First-principles data

At the DFT (r2SCAN) level, orthorhombic Cu4AuGa (space group Pmmn) shows a Ga 4p electron count per atom (filled states) of 2.8 and a centroid of the occupied Ga 4p PDOS (E_F = 0) of -4.25 eV.
At the WC level, Heusler ZrCu2In (pressurized to 8 GPa) shows a mean density of states in a window of roughly ±0.2 eV centred on E_F of 0.310 states/eV per atom and a mean Fermi velocity ⟨v_F⟩ of 7.197 10⁵ m/s.
According to r²SCAN+rVV10 with HSE06 band edges, As(In) in CuAu-ordered InAlAs2 (remark: further charges may be stable) has a ZPL energy for electron capture by the +1 charge state of 0.82 eV, a relaxation energy E_rel (electron capture, initial charge +1) of 0.18 eV, a ⟨ħω⟩ (e⁻ capture, initial q = +1) of 27 meV, a lower limit on the Huang–Rhys factor for electron capture by a center of charge +1 of 6.7, a configuration-coordinate crossing-point barrier for electron capture by the +1 charge state of 0.55 eV and a luminescence band maximum for radiative capture of an electron by the defect with charge +1 of 0.64 eV.
At the hybrid DFT (HSE06) level, Nb5V (space group C2/m) shows a wavenumber of the lowest-lying optical phonon at the Brillouin zone centre (negative if imaginary) of 127.4 cm^-1.
At the hybrid DFT (HSE06) level, AlY4Ga3 (space group P4/mmm) shows a mean density of states in a window of roughly ±0.2 eV centred on E_F of 0.369 states/eV per atom.
According to DFT (r2SCAN), the (0001) surface of Ti5Nb4Pt6B18 (space group P-3m1) has a specific surface energy of 1.54 J/m².
At the DFT-PBEsol level, CoPtNi2Cu4 (space group I4mm) shows a bulk modulus of 203 GPa.
According to DFT (r2SCAN), monoclinic La2NpZrN4 (space group P2/m) has a Np-site μ_spin magnitude (incl. SOC) of 2.46 μ_B.
At the DFT (r2SCAN) level, CaHf2Pd3 (space group P4/mmm) shows a mean Bader basin volume V_Bader of Ca of 14.7 Å3, a mean Bader basin volume V_Bader of Hf of 13.9 Å3 and a mean Bader basin volume V_Bader of Pd of 25.3 Å3.
At the r²SCAN+rVV10 level, the (10-1) surface plane of monoclinic Na2O2·8H2O (space group C2/c) (terminated by 2 H over H, from the bulk band edges) shows a surface ionization energy of 4.99 eV.
According to DFT (r2SCAN), trigonal Ba3HfSn2O9 (space group P-3m1) has a pressure derivative of the highest mode frequency of 7.5 cm-1/GPa, a Grüneisen parameter γ_i of the highest-wavenumber mode of 1.56, a minimum mode Grüneisen parameter γ_min (ω ≥ 50 cm-1) of 0.1 and a B of 163 GPa.
At the DFT (r2SCAN) level, Zr2ZnSb3 (space group P-4m2) shows a mass per unit volume of 7.50 g/cm^3, an energy above the lowest-energy combination of other phases of 5 meV/atom, a cohesion energy of 4.00 eV atom⁻¹ and a DOS(E_F) of 0.47 per eV per atom.
At the DFT (LDA) level, tetragonal LaRh2SbAs (space group P4/nmm) (remark: doubtful: it includes the strain energy of another functional's geometry) shows a formation energy of -0.94 eV atom⁻¹.
According to r²SCAN with hybrid band edges, Hf0.7Nd0.3O1.35N0.34 in contact with 4H-SiC (remark: a learned potential made the glass; this method failed a lab check: barrier for electrons; 4f levels left out) has a conduction band offset (Hf0.7Nd0.3O1.35N0.34 minus 4H-SiC) of 0.196 eV.
According to DFT (r2SCAN), tetragonal Pd4Au3Ga (space group I4/mmm) has an elastic stiffness constant C11 of 213 GPa, an elastic stiffness constant C12 of 122 GPa, an elastic stiffness constant C13 of 161 GPa, an elastic stiffness constant C33 of 194 GPa, an elastic stiffness constant C44 of 74.0 GPa and an elastic stiffness constant C66 of 32.9 GPa.
At the r²SCAN+U level, CaMnAl4SiO3(PO4)3(OH)5 (space group C2/m) shows a ratio of bulk modulus to shear modulus of 1.60, a longitudinal wave speed c_L of 7.85 km/s, a transverse wave speed c_T of 4.58 km/s, a mean acoustic wave velocity of 5.08 km/s, a Debye temperature θ_D of 716 K and a theoretical minimum κ_L of 2.1 W/(m K).